Computed values

Q: What does DFT (r2SCAN) give for ZrMoSb₄ in Cm?
A: The unit-cell volume is 280.8 Å³ and the number of atoms in the cell is 12.